formula; symmetry; system; functional; remark; result
SrPtSb; P-6m2; -; r²SCAN+rVV10; -; "pressure coefficient of the highest-frequency mode 3.3 cm-1/GPa; Grüneisen parameter of the highest-frequency mode 1.06; γ_min for phonon modes with ω ≥ 50 cm-1 1.06; K 62 GPa"
monoclinic Ta2Te3; C2/m; -; r²SCAN+rVV10; -; "unscreened free-carrier plasma energy ħω_p 1.69 eV; lowest principal unscreened plasma frequency 1.24 eV; lowest plasmon frequency 19.10 eV; total solar absorptance of an opaque surface 60 %; visible light transmittance of a 10 nm film 36 %; bandwidth of hyperbolic dispersion 0.00 eV"
orthorhombic BaAg4Ga2; Cmmm; -; r²SCAN; -; "bandwidth of hyperbolic dispersion 0.00 eV; mean ε2 over 800–2500 nm (interband only, no Drude term) 29"
Cu2RuCl6; R-3; -; r²SCAN+rVV10; -; "Cu 3d electron count per atom (filled states) 9.6; DOS-weighted average of E − EF over occupied Cu 3d states -1.30 eV; Ru 4d electron count per atom (filled states) 6.5; DOS-weighted average of E − EF over occupied Ru 4d states -2.88 eV; Cl 3p electron count per atom (filled states) 5.4; DOS-weighted average of E − EF over occupied Cl 3p states -3.79 eV"
orthorhombic Li7H5O; Cmcm; -; HSE06; -; calculated bandgap 4.67 eV
hexagonal SrPd6Si4; P-6m2; neutral Pd vacancy (VPd) (11-fold site), supercell of 33 atoms; r²SCAN; -; "mean radial displacement of the defect's first coordination shell (positive outward) -0.033 angstrom; maximum host-atom displacement 0.130 angstrom"
monoclinic NaInGeS3; P2_1/m; -; r²SCAN+rVV10; -; "calculated single-layer band gap 2.29 eV; calculated minimum vertical band gap of the free-standing layer 2.32 eV"
sapphire (alumina); -; C interstitial (C_{i}); r²SCAN with HSE06 band edges; further charges may be stable; "acceptor ionization energy (0/-1) 4.89 eV; transition level ε(0/-1) measured down from the CBM 3.20 eV; transition level ε(-1/-2) measured from the VBM 5.61 eV; transition level ε(-1/-2) measured down from the CBM 2.48 eV"
orthorhombic V3CrRu4; Pmmm; -; r²SCAN; -; DOS at the Fermi level 0.87 per eV per atom
tetragonal CaAu2Ge2; I4/mmm; -; r²SCAN; -; "mean Bader atomic volume of calcium 14.6 Å^3; mean Bader atomic volume of gold 24.2 Å^3; mean Bader atomic volume of germanium 19.6 Å^3"
cubic Ca2MnH6; Fm-3m; -; r²SCAN; -; crystal density 2.65 g/cm3
cubic AlPuO3; Pm-3m; -; r²SCAN; -; magnetization M 0.00 μ_B/atom
C28H16S2; P21/c; at 4.5 GPa; HISS; -; calculated bandgap 2.29 eV
hexagonal UCuSn; P6_3/mmc; +3% biaxial strain parallel to (0001), zero out-of-plane strain; PBEsol; -; "DOS near EF (about ±0.2 eV) 1.363 states/eV per atom; near-EF spin polarization 42.64 %; maximum local spin moment 2.161 μ_B; strain energy Es 25.84 meV per atom; mean in-plane stress σ∥ (positive = tensile) 6.662 GPa"
tetragonal YCu6Ge2; P4/mmm; -; r²SCAN; -; "shear modulus G 49 GPa; Young's modulus 131 GPa"
Y4AuCSb; Cmcm; 121Sb Mössbauer spectrum; r²SCAN; -; "Sb Mössbauer shift δ (w.r.t. InSb) 1.66 mm/s; antimony nuclear quadrupole coupling e²Qq 4.19 mm/s; EFG Vzz (Sb) -9.55 ×10²¹ V/m²; EFG asymmetry parameter η at the Sb site 0.00"
L10 NiCu(110) surface; -; -; r²SCAN; -; work function φ 4.81 eV
La2RhIr3; R-3m; -; r²SCAN; -; "NN Ir–Ir separation 2.71 angstrom; NN Rh–Ir separation 2.72 angstrom; NN La–Ir separation 3.18 angstrom"
MgV2O4; P1; -; r²SCAN+U; -; "V 3d electron count per atom (filled states) 3.1; VBM-referenced center of mass of the occupied V 3d partial DOS -2.68 eV; O 2p electron count per atom (filled states) 5.2; VBM-referenced center of mass of the occupied O 2p partial DOS -4.66 eV"
hexagonal sodium phosphide; P6_3/mmc; p-type carriers; r²SCAN + SOC; The undoped crystal's own electrons and holes change the coefficient by 10 μV/K or more up to 10¹⁸ per cm³ at 900 K, and the second set's often at heavier doping and lower temperature too. Those values hang on the gap, and on giving electrons and holes the same relaxation time. r2SCAN usually makes a gap too narrow. HSE06 gives these bands a gap of 1.08 eV; "600 K Seebeck coefficient when doped to 1e+18 carriers per cubic centimeter 780 μV/K; 600 K Seebeck coefficient when doped to 1e+19 carriers per cubic centimeter 582 μV/K; 600 K Seebeck coefficient when doped to 1e+20 carriers per cubic centimeter 384 μV/K; 600 K Seebeck coefficient when doped to 1e+21 carriers per cubic centimeter 194 μV/K"
tetragonal MgSn2GeO4; I4mm; -; r²SCAN+rVV10; -; "crystal density 5.235 g/cm3; mean nearest-neighbour distance 2.059 angstrom; a-axis length 5.262 angstrom; c 9.126 angstrom; average distance between Sn and its 4 nearest neighbours 2.185 angstrom; average distance between Ge and its 4 nearest neighbours 2.047 angstrom"
Al(110) (Fm-3m)/RuO2(100) (P4_2/mnm) interface, fit 2; -; -; r²SCAN+rVV10; -; "ideal work of separation 5.27 J/m2; shortest interatomic distance across the interface 1.77 angstrom; contact potential -1.85 eV"
amorphous Si0.8Al0.2O1.289N0.407; -; -; r²SCAN; a learned potential made the glass; ΔEf -2.418 eV per atom
Ti5NiIr4; P4/mmm; -; r²SCAN; -; "mean Bader atomic volume of titanium 9.1 Å^3; mean Bader atomic volume of nickel 16.2 Å^3; mean Bader atomic volume of iridium 21.0 Å^3"
monoclinic K3Sr2PaO6; C2/m; -; HSE06; -; calculated bandgap 5.40 eV
monoclinic Ba2Zr6O13; C2/m; -; r²SCAN; has imaginary modes; largest imaginary phonon frequency -127 cm^-1
amorphous In12Ge17Te71; -; -; r²SCAN+rVV10; a learned potential made the glass; "cv (harmonic, 100 K) 0.174 J/g·K; cv (harmonic, 150 K) 0.194 J/g·K; cv (harmonic, 200 K) 0.202 J/g·K; cv (harmonic, 250 K) 0.206 J/g·K; cv (harmonic, 300 K) 0.208 J/g·K; cv (harmonic, 400 K) 0.211 J/g·K"
monoclinic C6H10EuN3O11P2; C2/c; -; r²SCAN+rVV10; -; "shear modulus G 14.6 GPa; Young's modulus 37.9 GPa; Poisson's coefficient ν 0.30; crystal density 2.48 g/cm3; bulk modulus (K) 30.5 GPa; A^U 3.9"
tetragonal Ca2Cu4Ga3Sn; P-4m2; -; r²SCAN; -; "unscreened free-carrier plasma energy ħω_p 5.40 eV; lowest principal unscreened plasma frequency 2.46 eV; lowest plasmon frequency 13.12 eV; plasmonic FOM (−Re ε/Im ε) at 633 nm 0.98; total solar absorptance of an opaque surface 30 %; visible light transmittance of a 10 nm film 32 %"
HfTi3O8; P-1; N on O's site, site 2i at 0.04 0.04 0.38, in the growth that favours it most; r²SCAN with HSE06 band edges; further charges may be stable; "charge-state +3 formation energy (EF at the VB maximum) -2.38 eV; charge-state +2 formation energy (EF at the VB maximum) -0.57 eV; charge-state +1 formation energy (EF at the VB maximum) 0.82 eV; charge-state 0 formation energy (EF at the VB maximum) 2.77 eV; charge-state -1 formation energy (EF at the VB maximum) 3.91 eV"
Y2CoNi4Si3; P-4m2; +2% uniaxial strain along [100]; PBEsol; -; "optical reflectivity at a wavelength of 589 nm 54.96 %; real part of the complex refractive index at 589 nm 2.371; imaginary refractive index (589 nm) 3.113; real part of the complex refractive index at 193 nm 1.915; imaginary refractive index (193 nm) 1.949"
YRhIr2B; P4/mmm; -; r²SCAN; -; "Im ε_inter at ħω = 3 eV 21; Im ε_inter at ħω = 5 eV 11"